Compound  Space group  System  Functional  Remark  Result
Ba2NF(0001) covered by BaTe2(112)  -  -  r²SCAN+rVV10  -  ideal work of separation (W_sep) 0.94 J m⁻²; minimum interfacial distance 2.47 Å; interface dipole potential 0.53 eV
Ga6IrRu5  Immm, no. 71  -  DFT (r2SCAN)  -  shear modulus μ 102 GPa; E-modulus 267 GPa; Poisson ratio (ν) 0.31; ρ_calc 11.4 g/cc; modulus of hydrostatic compression 230 GPa; universal anisotropy 0.15
NbCsNa2O4  I-42m, no. 121  biaxially strained by -2% in the (001) plane  BLYP+D3(BJ)  -  strain energy 4.488 meV atom⁻¹; mean in-plane stress σ∥ (positive = tensile) -2.057 GPa
Ba2Rh2In  C2/c  -  DFT (r2SCAN)  -  Re εr at 633 nm wavelength 0.99; dielectric loss factor ε″ at 633 nm wavelength 19
thallium hexafluorosilicate  Fm-3m, no. 225  -  DFT (r2SCAN)  -  vibrational Helmholtz free energy at 50 K 52 meV atom⁻¹; vibrational Helmholtz free energy at 100 K 46 meV atom⁻¹; vibrational Helmholtz free energy at 200 K 26 meV atom⁻¹; vibrational Helmholtz free energy at 298 K -3 meV atom⁻¹; vibrational Helmholtz free energy at 600 K -130 meV atom⁻¹; vibrational Helmholtz free energy at 1000 K -354 meV atom⁻¹
C24H44N2O4  P-1, no. 2  -  r²SCAN+rVV10  -  NN H–O separation 1.02 Å; NN C–H separation 1.08 Å; NN C–O separation 1.22 Å; NN C–N separation 1.33 Å
Zn2Si2As3P  C2  Zn vacancy  r²SCAN with HSE06 band edges  further charges may be stable  unpaired electron number in the q = -1 state 1; unpaired electron number in the q = -2 state 0.00
Ru2Y  Fd-3m, no. 227  -  DFT (r2SCAN)  -  site-averaged Ru spin moment (incl. induced contributions) 0.16 μB
MgCa2AsSb  Cmc2_1, no. 36  -  DFT (r2SCAN)  -  average electron effective mass 0.34 mₑ
Bi2Y2O7  P2_1, no. 4  -  DFT (r2SCAN)  -  energy above hull (E_hull) 76 meV atom⁻¹; crystal binding energy relative to isolated atoms 5.29 eV/atom; ρ_calc 7.34 g/cc; ΔEf with SOC -2.235 eV/atom
γ-copper molybdate  P-1, no. 2  N-on-O substitution (site 6 of 12), 1 of 24 replaced  evGW0@r²SCAN  doubtful  calculated width of the largest electronic gap close to EF 1.385 eV
V6Ta4GeSi  P-3m1, no. 164  -  PET-OMAD-S (machine-learned potential)  -  average volume per atom 14.4 A^3/atom
barium zinc oxysulfide  Cmcm, no. 63  at the r2SCAN geometry  QSGW  -  calculated direct band gap 5.04 eV
TiZr3Ba4O12  P4/mmm, no. 123  external pressure of 2 GPa  DFT (r2SCAN)  -  unit-cell parameter a 4.150 Å; c 16.51 Å; ρ_calc 6.207 g/cc; nearest-neighbor distance averaged over all atoms 2.217 Å
Al2Ni9Cr  P4/mmm, no. 123  -  DFT (r2SCAN)  -  B0 201 GPa
AlTi2O5(001) slab  Cmcm, no. 63  thickness t = 14.5 Å  r²SCAN+D3(BJ)  -  vacuum work function 3.16 eV